DFT results

crystal & space group & case & theory & remark & substitution energy [eV] \\
\hline
Sc3ZrN4 & No. 65 & point defect O_N (next to 4 Sc and 2 Zr), sublattice concentration 1/16 & TM & doubtful: it includes the strain energy of another functional's geometry & -2.16 \\